DFT results

1. Mn3NiMgO8 in No. 8: GGA-PBE net magnetic moment μ 0.54 Bohr magnetons per atom
2. Zr2Ga8N9 in No. 156: r²SCAN net magnetic moment μ 0.00 Bohr magnetons per atom
3. AgNbCl6 in R-3: r2SCAN+rVV10 net magnetic moment μ 0.00 Bohr magnetons per atom
4. SnNa4S4 in No. 114: r2SCAN+rVV10 net magnetic moment μ 0.00 Bohr magnetons per atom
5. BiCd4O(BO3)3 in Cm: r²SCAN net magnetic moment μ 0.00 Bohr magnetons per atom
6. Li3BF6 in No. 11: GGA-PBE net magnetic moment μ 0.00 Bohr magnetons per atom
7. CsZn2AsH2 in P-3m1: r2SCAN+rVV10 net magnetic moment μ 0.00 Bohr magnetons per atom
8. Be3SrP3 in No. 223: GGA-PBEsol net magnetic moment μ 0.00 Bohr magnetons per atom